Computed values

formula  symmetry  theory  result
orthorhombic Cs2GeI2Cl2  Fmm2  r2SCAN+rVV10  unit cell volume 1103 Å³; number of atoms in the cell 28
monoclinic Ba4TeI4  C2/m  r2SCAN+rVV10  unit-cell volume 809.8 Å³; number of formula units Z 2; volume per atom 44.99 Å³
triclinic InGa2NPAs  P1  PET-MAD-S 1.6 (machine-learned potential)  cell volume V (12 atoms) 229.6 Å³
orthorhombic ScMg5Au4  Pmn2_1  r²SCAN  unit cell volume 372.8 Å³; number of formula units Z 2
triclinic C9H24CoNP2S  P-1  r2SCAN+rVV10  unit cell volume (Z = 2) 684.0 Å³
orthorhombic HfMoTi2N4  Pmm2  HSE  cell volume V 79.97 Å³; number of formula units Z 1
rhombohedral BeHg4SSe4  R3m  r2SCAN+SOC  volume of the unit cell (hexagonal axes) 780.7 Å³; number of formula units Z 3
tetragonal ordered In0.875Al0.125As  P-42m  GGA-PBE  unit cell volume (16 atoms) 460.5 Å³